First-principles data

| Crystal | Space group | Case | Theory | Result |
|---|---|---|---|---|
| CdBr2 | - | Tl substituting for Cd in a sheet, 1 in 12 | GGA-PBEsol | substitution energy 1.32 eV |
| Na2CrSiO7C | P2_1/m | - | r²SCAN+U | formation enthalpy -2.21 eV atom⁻¹ |
| Ga<sub>2</sub>Lu<sub>2</sub>P<sub>2</sub>SbAs | P2, #3 | on the lattice of In2Ga2P2SbAs | PET-OMAD-S (machine-learned potential) | softest optical mode frequency at q = 0 (negative if unstable) -35.03 1/cm |
| SnZnCu<sub>2</sub>Te<sub>2</sub>Se<sub>2</sub> | C2, #5 | - | GW (G0W0@HSE06) | quasiparticle renormalization factor Z at the VBM 0.74; Z<sub>CBM</sub> 0.77 |